crystal  symmetry  functional  minimum K–As interatomic distance [Å]  minimum K–Sb interatomic distance [Å]  nearest-neighbour spacing d(Rb–Rb) [Å]  minimum Rb–As interatomic distance [Å]
hexagonal Rb4K2SbAs  P-6m2, No. 187  r2SCAN+rVV10  3.46  3.46  3.55  3.60